[LDA] Mg2O6PY (R3, rhombohedral): calculated band gap = 4.77 eV